Compound; Functional; Remark; Result
HgCdO2(100) (C2/m)/RuAs2(010) (Pnnm); r2SCAN+rVV10; -; "work of separation (WoS) 1.11 J m-2; shortest film–substrate distance 1.71 Å; interface dipole potential step ΔV -0.12 eV"
InGaZnO4(11-20) (R3m)/LaAsTe(001) (Pnma); r2SCAN+rVV10; -; "work of separation (WoS) 1.40 J m-2; shortest film–substrate distance 2.30 Å; interface dipole potential step ΔV -0.0144 eV"
CaAg(111) (Cmcm)/Au(111) (Fm-3m), lattice match 2; r2SCAN+rVV10; -; "work of separation (WoS) 2.27 J m-2; shortest film–substrate distance 2.73 Å; work function of CaAg minus that of Au -2.11 eV"
ZnSiAs2(110) (I-42d)/Si(110) (Fd-3m); r2SCAN+rVV10; -; "interfacial separation energy per unit area 2.57 J m-2; shortest cross-interface distance d_min 2.33 Å; interfacial dipole shift -0.30 eV"
Fm-3m PbSe(110) on F-43m ZnTe(110); r2SCAN+rVV10; -; "work of separation (WoS) 0.784 J m-2; shortest film–substrate distance 2.46 Å; interface dipole potential step ΔV -0.588 eV"
ZnV2O6(10-1) (C2/m)/XeF2(110) (I4/mmm); r2SCAN+rVV10; -; "work of separation (WoS) 0.28 J m-2; shortest film–substrate distance 2.09 Å; interface dipole potential step ΔV 0.69 eV"
Pm-3m HoHg(110) on Im-3m Cr(110); r2SCAN+rVV10; -; "work of separation (WoS) 3.16 J m-2; shortest film–substrate distance 2.69 Å; work function of HoHg minus that of Cr -1.01 eV"
BN(0001) (P6_3/mmc)/Ca3SnO(110) (Pm-3m); r2SCAN+rVV10; -; "work of separation (WoS) 0.30 J m-2; shortest film–substrate distance 2.80 Å; interface dipole potential step ΔV -0.58 eV"
HfSiO4(101) (zircon structure) with a CuPd(110) overlayer; r2SCAN+rVV10; this method failed a lab check: a work of adhesion's change between two substrates; "interfacial cleavage energy 1.34 J m-2; W_adh (upper limit 2 × metal surface energy) 1.34 J m-2; contact angle (CA) 108 deg"
ScAs(100) (Fm-3m)/BaCu4S3(010) (Cmcm); r2SCAN+rVV10; this method failed a lab check: work of separation; work of separation (WoS) 0.811 J m-2
BP(110) (F-43m)/SrTiO3(110) (Pm-3m); r2SCAN+rVV10; -; "work of separation (WoS) 1.47 J m-2; shortest film–substrate distance 1.44 Å; interface dipole potential step ΔV 1.68 eV"
I4mm Pb2ZrTiO6(110) [perovskite (100)] on Fd-3m Ge(100); r2SCAN+rVV10; -; "work of separation (WoS) 0.94 J m-2; shortest film–substrate distance 1.90 Å; interface dipole potential step ΔV -1.63 eV"
ZnTiO3(10-14) (R-3)/MgTiO3(10-14) (R-3), lattice match 2; r2SCAN+rVV10; -; "work of separation (WoS) 2.49 J m-2; shortest film–substrate distance 2.01 Å; interface dipole potential step ΔV 0.382 eV"
Si(100) (Fd-3m)/ZrMo2O8(001) (C2/c); r2SCAN+rVV10; -; "work of separation (WoS) 1.37 J m-2; shortest film–substrate distance 1.67 Å; interface dipole potential step ΔV -0.33 eV"
Mg2Si(111) (Fm-3m)/GaAs(110) (F-43m); r2SCAN+rVV10; -; "work of separation (WoS) 0.686 J m-2; shortest film–substrate distance 2.53 Å; interface dipole potential step ΔV -1.29 eV"
Fm-3m Cs2TeCl6(100) on Pna21 MgSiN2(010); r2SCAN+rVV10; -; "work of separation (WoS) 0.30 J m-2; shortest film–substrate distance 2.50 Å; interface dipole potential step ΔV -1.20 eV"